compound; symmetry; theory; volume per atom [Å3/atom]
Zn2La3Ge2; No. 71; r2SCAN; 25.5